DFT results

| crystal | space group | system | method | remark | result |
|---|---|---|---|---|---|
| zinc-blende InP | F-43m | Mg on In's site next to a vacancy of P | r²SCAN | at or just beyond a band edge in HSE06 | E(0/−1) - E_VBM 1.09 eV |
| amorphous HfAl2O5 | - | Fe on Al's site, mean over sites | r²SCAN | the same calculation in HSE06 failed its lab check; a learned potential made the glass | E(+1/0) - E_VBM 0.72 eV; E(0/−1) - E_VBM 3.00 eV; E(−1/−2) - E_VBM 4.25 eV |
| CsHoCdTe3 (cesium holmium cadmium telluride) | Cmcm | N_{Te}, crystallographic site 8f, atomic coordinates (0, 0.38, 0.54) | r²SCAN+rVV10 with HSE06 band edges | 4f levels left out | E(+1/−1) - E_VBM 0.29 eV; E_CBM - E(+1/−1) 1.91 eV |
| ScWN3 (scandium tungsten nitride) | R3c | Nb_{W} | r²SCAN with HSE06 band edges | - | E(+3/−1) - E_VBM 0.95 eV; E_CBM - E(+3/−1) 1.49 eV |
| CaPdP2O7 | Imma | Pd on Ca's site | r²SCAN with HSE06 band edges | further charges may be stable | E(0/−1) - E_VBM 1.46 eV; E_CBM - E(0/−1) 0.91 eV |
| alpha-AlF3 | R-3c | Ru_{i} | HSE06 | further charges may be stable | E(+4/+3) - E_VBM 0.60 eV; E_CBM - E(+4/+3) 9.92 eV; E(+3/+2) - E_VBM 3.17 eV; E_CBM - E(+3/+2) 7.35 eV; E(+2/+1) - E_VBM 5.26 eV; E_CBM - E(+2/+1) 5.26 eV |
| K2LiAlH6 | R-3m | Dy on Li's site | DD-RSH-CAM | 4f levels left out | E(−1/−2) - E_VBM 5.03 eV; E_CBM - E(−1/−2) 0.12 eV |
| fluorite CaF2 | - | O_{F}–V_{Ca} center | PBE0 | O_F–v_Ca(+1) can rearrange into a lower defect; the host may rearrange around O_F–v_Ca(+1); the host may rearrange around O_F–v_Ca(-1); O_F–v_Ca can rearrange into a lower defect | E(+1/−1) - E_VBM 2.74 eV |
| Ca4Nb2O9 (calcium niobium oxide) | P2_1/c | Nb_{i} | DD-RSH-CAM | - | E(+2/+1) - E_VBM 5.16 eV; E_CBM - E(+2/+1) 1.09 eV |
| zircon-type HfSiO4 | - | La_{Hf}–H_{i} center | PBE0 | - | E(+2/+1) - E_VBM 0.58 eV; E(+1/0) - E_VBM 0.65 eV; E(0/−2) - E_VBM 5.43 eV |
| Mg5(BO3)3F | Pnma | F_{O}, Wyckoff 8d, x = 0.01, y = 0.14, z = 0.81 | HSE06 | - | E(+1/−1) - E_VBM 5.03 eV; E_CBM - E(+1/−1) 2.24 eV |
| 27R-SiC | - | V_{Si}, 3a position with (x, y, z) = (0, 0, 0.44) | r²SCAN with HSE06 band edges | - | E(+2/+1) - E_VBM 1.33 eV; E_CBM - E(+2/+1) 1.59 eV; E(−1/−2) - E_VBM 2.49 eV; E_CBM - E(−1/−2) 0.43 eV |
| a-ZrO (atomic ratio Zr:O = 33.3:66.7) | - | V_{Zr}, average over sites | r²SCAN | the same calculation in HSE06 failed its lab check; a learned potential made the glass | E(−2/−3) - E_VBM 1.46 eV; E(−3/−4) - E_VBM 1.12 eV; E(−2/−4) - E_VBM 1.29 eV |
| anorthite (CaAl2Si2O8) | P-1 | Al_{Ca}, Wyckoff position 2i (0.19, 0.08, 0.08) | r²SCAN with HSE06 band edges | - | E(+1/0) - E_VBM 5.10 eV; E_CBM - E(+1/0) 1.63 eV; E(0/−1) - E_VBM 5.26 eV; E_CBM - E(0/−1) 1.46 eV |
| Cu2ZnGeTe3S | Cm | Al_{Zn} | HSE06 | - | E(+1/0) - E_VBM 0.46 eV; E_CBM - E(+1/0) 0.02 eV |
| pyrite-type SnO2 | - | Nb_{Sn} | HSE06 | - | E(+1/0) - E_VBM 2.57 eV; E_CBM - E(+1/0) 0.00 eV |
| SrCaSi (strontium calcium silicide) | Pnma | V_{Sr} | HSE06 | further charges may be stable | E(+2/−2) - E_VBM 0.13 eV; E_CBM - E(+2/−2) 0.73 eV |
| ZnAlPSe | R3m | F on Se's site | HSE06 | - | E(+1/−1) - E_VBM 2.06 eV; E_CBM - E(+1/−1) 0.85 eV |
| ordered In0.25Al0.75N | Cm | V_{Al}, 2a position with (x, y, z) = (0.75, 0, 0.09) | r²SCAN with HSE06 band edges | further charges may be stable | E(+3/+2) - E_VBM 0.40 eV; E_CBM - E(+3/+2) 3.10 eV; E(+2/0) - E_VBM 0.68 eV; E_CBM - E(+2/0) 2.82 eV; E(0/−1) - E_VBM 1.33 eV; E_CBM - E(0/−1) 2.17 eV |
| a-TiO (atomic ratio Ti:O = 33.3:66.7) | - | C_{i}, average over sites | HSE06 | this method failed its lab check; a learned potential made the glass; the carrier often lies away from the defect | E(+4/+3) - E_VBM 3.34 eV; E_CBM - E(+4/+3) 0.90 eV |
| alpha-CuAlCl4 | - | H_{i} | HSE06 | - | E(+1/0) - E_VBM 1.49 eV; E_CBM - E(+1/0) 3.00 eV; E(0/−1) - E_VBM 2.05 eV; E_CBM - E(0/−1) 2.44 eV |
| KHfS2F | P2_1/m | V_{F} | HSE06 | further charges may be stable | E(+1/0) - E_VBM 2.67 eV; E_CBM - E(+1/0) 0.08 eV |
| stannite Cu2CdGeSe4 | - | Co_{Cu} | r²SCAN with HSE06 band edges | further charges may be stable | E(+1/0) - E_VBM 0.79 eV; E_CBM - E(+1/0) 0.06 eV |
| Ba(N3)2 | P2_1/m | O_{N}, on the 2e position, fractional coordinates 0.78, 0.25, 0.58 | DD-RSH-CAM | - | E(+1/0) - E_VBM 3.00 eV; E_CBM - E(+1/0) 3.85 eV; E(0/−1) - E_VBM 4.38 eV; E_CBM - E(0/−1) 2.47 eV; E(−1/−2) - E_VBM 5.97 eV; E_CBM - E(−1/−2) 0.88 eV |